| Formula | Space group | Theory | Calculated least direct gap [eV] |
|---|---|---|---|
| Ag$_2$Hg$_2$GeO$_5$ | C2 | r2SCAN meta-GGA | 0.34 |